First-principles data

Task: estimate the r²SCAN+rVV10 result for the Bi3O7Pt(001) surface (space group C222_1, no. 20).
Answer: surface energy 0.85 J/m²

Q: What does r²SCAN give for GaMgY2 (space group P4/mmm, no. 123)?
A: The bulk modulus is 56 GPa.

Q: What does r²SCAN give for CuCoPtS4 (space group Imma) (at 300 K)?
A: The frequency below which heat is carried in 100 nm grains (50%) is 79 cm-1 and the frequency below which heat is carried in 100 nm grains (90%) is 191 cm-1.

Q: What does HSE06 give for Ga4Sb2SnTe (space group I-4, no. 82)?
A: The calculated least direct gap is 0.70 eV and the calculated band gap with spin-orbit coupling is 0.47 eV.

Task: estimate the r²SCAN's bands fitted to HSE06's (with spin-orbit coupling) result for CsBi5S8 (space group C2/m).
Answer: band gap of the bands used, in HSE06 with spin-orbit coupling 1.10 eV

Task: estimate the r²SCAN result for Rb2Cu(H2P2O7)2·2H2O (space group P-1).
Answer: rms displacement at 298 K (O, a) 0.145 Å, rms displacement at 298 K (O, b) 0.160 Å and rms displacement at 298 K (O, c) 0.144 Å

Q: What does CAM-B3LYP give for La2S5Zr (space group Pnma, no. 62) (on the r2SCAN structure)?
A: The calculated least direct gap is 4.65 eV.

Task: estimate the r²SCAN+rVV10 result for orthorhombic Nb5B6(010) deposited on orthorhombic TlF(100).
Answer: shortest distance across 2.02 Å and interface dipole 0.704 eV

Q: What does PBEsol give for AgTi (space group Pmma, no. 51)?
A: The lowest optical phonon at the zone centre (negative if imaginary) is 92.84 cm⁻¹.

Task: estimate the r²SCAN with HSE06 band edges result for the Si(001)–Ru2Si interface, with O segregation (remark: this method failed its lab check).
Answer: electron barrier 0.65 eV and hole barrier 0.47 eV

Q: What does r²SCAN give for Au8Cd3 (space group C2/m, no. 12) (on the lattice of Au8Ag3)?
A: The density of states within about 0.4 eV of the Fermi level is 0.269 states/eV per atom.

Q: What does r²SCAN+rVV10 give for tetragonal W2B(101) deposited on orthorhombic Ba2ZnSb2(110) (remark: this method failed a lab check: work of separation)?
A: The work of separation is 1.79 J/m².